- orthorhombic Ca-Pt-In compound CaPtIn₂ in Cmcm, no. 63: r2SCAN meta-GGA C11 123 GPa, C12 51.6 GPa, C13 72.0 GPa, C22 105 GPa, C23 50.9 GPa, C33 104 GPa
- trigonal magnesium copper zinc phosphide Mg₃Cu₂Zn₂P₄ in P3̄m1, no. 164: r2SCAN meta-GGA C11 181 GPa, C12 87.9 GPa, C13 38.1 GPa, C33 125 GPa, C44 19.8 GPa, C14 1.0 GPa